Computed values

1. Co<sub>8</sub>La<sub>3</sub>SrP<sub>8</sub> in P4/mmm: r²SCAN mean atoms-in-molecules (AIM) charge on Sr 1.42 e, mean atoms-in-molecules (AIM) charge on La 1.55 e, mean atoms-in-molecules (AIM) charge on Co 0.10 e, mean atoms-in-molecules (AIM) charge on P -0.85 e
2. Co2Ge in Pnma, at 600 K: r²SCAN (remark: metallic, and in good metals electrons carry most of the heat; the lattice part leaves out scattering by electrons, so may be too high) κ<sub>L</sub> 2.3 W m⁻¹ K⁻¹, isotopically pure lattice thermal conductivity 2.3 W m⁻¹ K⁻¹, κ<sub>L</sub> at 100 nm grain size 2.1 W m⁻¹ K⁻¹, lattice thermal diffusivity (D<sub>lat</sub>) 0.64 mm²/s, heat capacity at constant volume (C<sub>v</sub>) 3.58 MJ/(m³ K), anharmonic phonon linewidth as a percentage of phonon frequency (weighted by heat capacity) 4.4
3. InSr<sub>2</sub>SbP in P2<sub>1</sub>/m: r²SCAN+rVV10 lightness in the CIE L*a*b* color space 63, a* coordinate in CIELAB color space 6, b* value -6, CIE 1976 a,b chroma 8
4. NiTi<sub>2</sub>B<sub>2</sub> in P4/mbm: optB86b-vdW density of states N(E) averaged over approximately E<sub>F</sub> ± 0.2 eV 0.696 states/eV per atom
5. ZnAgSr<sub>2</sub>F<sub>8</sub> in P-1: r²SCAN stiffness matrix element C<sub>44</sub> 32.0 GPa, stiffness matrix element C<sub>55</sub> 31.7 GPa, stiffness matrix element C<sub>66</sub> 29.8 GPa, stiffness matrix element C<sub>14</sub> -5.1 GPa, stiffness matrix element C<sub>15</sub> -0.4 GPa, stiffness matrix element C<sub>16</sub> -4.3 GPa
6. TcBaO<sub>4</sub>Br in C2/m: r²SCAN+rVV10 volume 23.1 Å^3/atom
7. SnNa<sub>3</sub> in Fm-3m: r²SCAN formation energy per atom -0.18 eV/atom
8. In<sub>2</sub>AgCu<sub>2</sub>MgY<sub>3</sub> in Amm2: r²SCAN hyperbolic bandwidth 0.00 eV, mean imaginary dielectric constant ε₂ due to interband transitions at wavelengths of 800 to 2500 nm 31